DFT results

According to r²SCAN+rVV10, the Ge3Te4 (01-15) surface [R-3m, No. 166] has a work function of 4.7 eV.
According to r2SCAN meta-GGA, low-cristobalite AlPO4 [C2221] has an elastic constant (C11) of 41.8 GPa, an elastic constant (C12) of 5.0 GPa, an elastic constant (C13) of -4.7 GPa, an elastic constant (C22) of 42.3 GPa, an elastic constant (C23) of -4.6 GPa and an elastic constant (C33) of 37.0 GPa.
According to r²SCAN+U, FeCu3O6 [Cmmm, No. 65] has an electrons per atom (filled shells, Cu 3d) of 9.0, a band centre from the valence band top (filled shells, Cu 3d) of -4.63 eV, an electrons per atom (filled shells, Fe 3d) of 5.6, a band centre from the valence band top (filled shells, Fe 3d) of -6.07 eV, an electrons per atom (filled shells, O 2p) of 5.0 and a band centre from the valence band top (filled shells, O 2p) of -3.15 eV.
According to HSE06 hybrid DFT, ZnTe (zinc telluride) [P6422, No. 181] ((11-20) plane strained biaxially by -1.2%) has a theoretical smallest direct gap of 1.267 eV, an energy relative to the unstrained cell of 2.431 meV/atom and a mean in-plane stress, positive in tension of -1.256 GPa. Experimentally, unstrained ZnTe (F-43m) has a band gap of 2.26 eV (298 K).
At the r2SCAN meta-GGA level, GaPtNb [F-43m, No. 216] shows an isochoric specific heat at 298 K of 0.196 J/(g K).
According to r2SCAN meta-GGA, Fe2Ge3 [R-3c] has a mean Bader charge (Fe) of 0.06 e and a mean Bader charge (Ge) of -0.04 e.
At the r²SCAN+rVV10 level, C11H12N2OS [P-1, No. 2] shows an electrons per atom (filled shells, N 2p) of 3.7, a band centre from the valence band top (filled shells, N 2p) of -5.04 eV, an electrons per atom (filled shells, S 3p) of 3.8 and a band centre from the valence band top (filled shells, S 3p) of -3.31 eV.
At the r2SCAN meta-GGA level, Cu2Sc5 [C2/c, No. 15] shows a mean Bader charge (Sc) of 1.19 e and a mean Bader charge (Cu) of -2.78 e.